Computed values

Formula	Space group	Case	Method	Splitting of the conduction edge between the spins by G0W0 from r2SCAN [eV]	Splitting of the valence edge between the spins by G0W0 from r2SCAN [eV]
Sc6ReO12	R-3	start: r²SCAN	G0W0 from r²SCAN	0.30	2.24